Calculated properties

Sc₄LaBi₃O₁₂ (No. 1) by DFT-PBEsol => volume 13.4 Å³ per atom